First-principles data

BaMg2Cu2 in I4/mmm, +1.5% uniaxial strain along [001], other dimensions held
functional: PET-OMat-S (machine-learned potential)
softest optical mode frequency at q = 0 (negative if unstable): 88.93 1/cm

CdCu<sub>2</sub>Zn<sub>4</sub> in I4/mmm, tetragonal
functional: PET-OMAD-S (machine-learned potential)
softest optical mode frequency at q = 0 (negative if unstable): 62.01 1/cm

HgPb<sub>3</sub>STe<sub>3</sub> in Amm2, orthorhombic
functional: r2SCAN meta-GGA
softest optical mode frequency at q = 0 (negative if unstable): 26.01 1/cm
orientation-averaged phonon thermal conductivity at room temperature: 0.580 W m⁻¹ K⁻¹
κ<sub>l</sub>,avg (300 K, no isotope scattering): 0.582 W m⁻¹ K⁻¹

AgMg<sub>4</sub>Rh in P4/mmm, tetragonal, at 1.5 GPa
functional: PET-OMAD-S (machine-learned potential)
softest optical mode frequency at q = 0 (negative if unstable): 67.75 1/cm

Cu2Ga2SeTe3 in C2, -3.6% biaxial strain in the (001) plane, other dimensions held
functional: PET-OMat-S (machine-learned potential)
softest optical mode frequency at q = 0 (negative if unstable): 44.36 1/cm

Co4Rh in I4/m, +2% biaxial strain in the (001) plane, other dimensions held
functional: r2SCAN meta-GGA
softest optical mode frequency at q = 0 (negative if unstable): 164.3 1/cm

CuTa<sub>2</sub>W<sub>2</sub> in C2/m, monoclinic, on the lattice of Ta2W2Mo
functional: HSE06 hybrid DFT
softest optical mode frequency at q = 0 (negative if unstable): 68.05 1/cm

Ti2CuGe in P4/mmm
functional: HSE12s
softest optical mode frequency at q = 0 (negative if unstable): 132.1 1/cm

Ag3SO4F in P-43m
functional: DFT (PBEsol)
softest optical mode frequency at q = 0 (negative if unstable): 30.25 1/cm
ε<sub>∞</sub> (isotropic average): 3.960
mean long-wavelength refractive index: 1.990
double refraction (n<sub>e</sub> − n<sub>o</sub>): 0.000

As<sub>2</sub>Ca in P2<sub>1</sub>/m, monoclinic
functional: MACE-MPA-0 (machine-learned potential)
softest optical mode frequency at q = 0 (negative if unstable): 61.92 1/cm

ordered Cs<sub>0.25</sub>K<sub>0.25</sub>Rb<sub>0.5</sub>MgAs in I4mm, tetragonal
functional: PET-OMat-S (machine-learned potential)
softest optical mode frequency at q = 0 (negative if unstable): 57.80 1/cm

Zr2CoSi2 in C2/m, +0.8% uniaxial strain along [010]
functional: PET-MAD-S 1.6 (machine-learned potential)
softest optical mode frequency at q = 0 (negative if unstable): 119.3 1/cm

Bi<sub>2</sub>CdSr<sub>2</sub> in Cmc2<sub>1</sub>, orthorhombic, on the lattice of Sr2CdSb2
functional: PET-MAD-S 1.6 (machine-learned potential)
softest optical mode frequency at q = 0 (negative if unstable): 41.35 1/cm

Al<sub>2</sub>Se<sub>5</sub> in C2/m, monoclinic, -1% uniaxial strain along [010]
functional: DFT-LDA
softest optical mode frequency at q = 0 (negative if unstable): 53.81 1/cm

beta-O<sub>3</sub>W in Pbcn, orthorhombic, at 6 GPa
functional: DFT (PBEsol)
softest optical mode frequency at q = 0 (negative if unstable): -72.02 1/cm

SbO2IF8 in P21/c, at 8 GPa
functional: r2SCAN+D3(BJ)
softest optical mode frequency at q = 0 (negative if unstable): 71.11 1/cm

GeZr3C3Sn in Amm2
functional: r2SCAN meta-GGA
softest optical mode frequency at q = 0 (negative if unstable): 50.82 1/cm

In<sub>2</sub>Se<sub>4</sub>Zn in P-42m, tetragonal
functional: PET-OMAD-S (machine-learned potential)
softest optical mode frequency at q = 0 (negative if unstable): 55.30 1/cm
orientation-averaged phonon thermal conductivity at room temperature: 5.128 W m⁻¹ K⁻¹
phonon thermal conductivity κ<sub>ph</sub> in the plane normal to c at room temperature: 5.215 W m⁻¹ K⁻¹
c-axis phonon thermal conductivity κ<sub>ph</sub> at room temperature: 4.952 W m⁻¹ K⁻¹
κ<sub>l</sub>,avg (300 K, no isotope scattering): 5.231 W m⁻¹ K⁻¹

BiOSe in I4/mmm, tetragonal, at 4 GPa
functional: DFT (PBEsol)
softest optical mode frequency at q = 0 (negative if unstable): 51.60 1/cm

BiTl<sub>4</sub> in P-3m1, trigonal
functional: r2SCAN meta-GGA
softest optical mode frequency at q = 0 (negative if unstable): 18.93 1/cm

CaWO4 in I41/a, -1.5% uniaxial strain along [001]
functional: r2SCAN meta-GGA
softest optical mode frequency at q = 0 (negative if unstable): 87.98 1/cm

Au5Al in Cmmm
functional: r2SCAN meta-GGA
softest optical mode frequency at q = 0 (negative if unstable): 43.03 1/cm

CsKTe in F-43m, cubic
functional: PET-OMat-S+D3(BJ) (machine-learned potential)
softest optical mode frequency at q = 0 (negative if unstable): 79.23 1/cm

NiRhTe in F-43m, cubic
functional: r2SCAN meta-GGA
softest optical mode frequency at q = 0 (negative if unstable): 146.2 1/cm

ordered Sr<sub>0.5</sub>Ca<sub>0.5</sub>CdSn in P3m1, trigonal, on the lattice of SrCaZn2Sn2
functional: DFT (PBEsol)
softest optical mode frequency at q = 0 (negative if unstable): 80.43 1/cm

CaCl<sub>6</sub>Li<sub>2</sub>Mg in R3, rhombohedral
functional: SevenNet-l3i5 (machine-learned potential)
softest optical mode frequency at q = 0 (negative if unstable): 81.80 1/cm

WMoSe4 in R3m, on the lattice of WMoS4
functional: r2SCAN+rVV10
softest optical mode frequency at q = 0 (negative if unstable): 39.17 1/cm

NiAs-type CrSe
functional: r2SCAN meta-GGA
remark: not the ground state
softest optical mode frequency at q = 0 (negative if unstable): 124.8 1/cm

BGaTi in P-6m2, hexagonal
functional: MACE-MPA-0 (machine-learned potential)
softest optical mode frequency at q = 0 (negative if unstable): 141.1 1/cm

BaO<sub>6</sub>Ta<sub>2</sub> in C2/m, monoclinic
functional: PET-OMAD-S (machine-learned potential)
softest optical mode frequency at q = 0 (negative if unstable): 76.99 1/cm
orientation-averaged phonon thermal conductivity at room temperature: 4.027 W m⁻¹ K⁻¹
κ<sub>l</sub>,avg (300 K, no isotope scattering): 4.032 W m⁻¹ K⁻¹

Hg<sub>7</sub>Se<sub>5</sub>Te<sub>2</sub> in R3m, rhombohedral
functional: r2SCAN meta-GGA
softest optical mode frequency at q = 0 (negative if unstable): 12.40 1/cm

As<sub>4</sub>MoTa<sub>3</sub> in C2, monoclinic
functional: DFT (PBEsol)
softest optical mode frequency at q = 0 (negative if unstable): 104.0 1/cm